Crystal	Space group	System	Functional	Remark	Result
monoclinic Zn6TeS4Se	Cm, #8	-	PET-OMAD-S+D3(BJ) (machine-learned potential)	-	shear modulus (VRH average) 30.19 GPa; E_VRH 79.70 GPa; ν_VRH 0.320; vL (polycrystal) 4.802 km s⁻¹; transverse elastic wave velocity in the polycrystal 2.471 km s⁻¹; Debye temperature ΘD from the average sound velocity 301.8 K
tetragonal YPaO4 (yttrium protactinium oxide)	I41/amd, #141	(112) facet	DFT (r2SCAN)	-	specific surface energy 0.95 J/m2
bixbyite Yb2O3	-	-	DFT (r2SCAN)	-	VB effective density of states at 300 K 3.6e+20 cm⁻³; E(VB) − E(VB−1) in the spin channel of the valence-band maximum 0.00 eV; energy spacing ΔE between the α- and β-spin valence-band tops 0.14 eV
Sr3Cr2HfO9	C2	-	r²SCAN+U	-	∂Eg/∂p -0.5 meV/GPa; calculated dE_g/d ln V 0.08 eV; calculated volume deformation potential of the minimum direct band gap 0.03 eV; volume scaling exponent of the magnetic moment 0.50; B 178 GPa
cubic MgAuZn4 intermetallic	F-43m, #216	-	DFT (r2SCAN)	-	σ_abs/V for a small spherical nanoparticle in water at λ = 400–700 nm 7.3 μm²/μm³; σ_abs/V for a small spherical nanoparticle in water at λ = 700–1350 nm 2.6 μm²/μm³
RbTlF2	Amm2	1 + 1 superlattice	DFT-LDA	doubtful: it includes the strain energy of another functional's geometry	heat of formation -2.46 eV per atom
monoclinic Y2IrSi (yttrium iridium silicide)	P21/m, #11	-	DFT (r2SCAN)	-	silicon electric field gradient (Vzz) 0.90 ×10²¹ V/m²
W6Mo3Cr3C7N5	P1	+0.5% biaxial strain in the (001) plane	DFT (r2SCAN)	-	unit-cell parameter a 4.949 Å; lattice constant b 4.949 Å; c-axis length 11.13 Å; D_calc 11.96 g cm⁻³; average distance from each atom to its closest neighbor 2.117 Å; min. W–1NN distance 2.138 Å
rhombohedral Tm6UO12 (thulium uranium oxide)	R-3, #148	-	DFT (r2SCAN)	-	uranium electric field gradient (Vzz) 60.2 ×10²¹ V/m²; EFG asymmetry parameter η at the U site 0.00
SrAg2SnGe	I4mm	-	DFT (r2SCAN)	-	density of electronic states at εF 0.30 per eV per atom
CaSnxTi1−xO3 (x = 0.5)/K0.5Ag0.5Ta0.5Nb0.5O3 heterojunction, pseudomorphic on LSAT(001)	-	-	a dielectric-dependent hybrid + spin-orbit coupling	-	valence band step from the second layer to the first layer -0.969 eV; calculated bandgap of the first layer 5.378 eV; calculated bandgap of the second layer 2.826 eV
Sr2CuPd3P4	P-4m2	-	DFT (PBEsol)	-	volume per atom 17.4 Å³/atom
orthorhombic ZnTa2O6	-	interstitial tantalum (Ta_i), in the growth that favours it most	r²SCAN with HSE06 band edges	further charges may be stable	charge-state -1 formation energy (EF at the VB maximum) 9.34 eV
Sn2NiF6	P-3	sheet, 2 layers	r²SCAN+rVV10	-	cleaving energy 0.37 J/m2
rhombohedral MgCaO2 (magnesium calcium oxide)	R-3m, #166	-2.4% biaxial strain in the (0001) plane, other dimensions held	DFT (r2SCAN)	-	average distance from each atom to its closest neighbor 2.184 Å; min. O–1NN distance 2.144 Å; longest O bond length in the first coordination shell 2.302 Å
hexagonal BaBe3O4 (barium beryllium oxide)	P-62c, #190	-	DFT (r2SCAN)	-	D_calc 4.39 g cm⁻³; E_compound − E_competing phases 9 meV/atom; cohesive energy per atom 6.04 eV per atom